Simulation summary

At the r2SCAN level, chalcopyrite Ga0.5Al0.5P shows a volume of 20.4 Å^3/atom.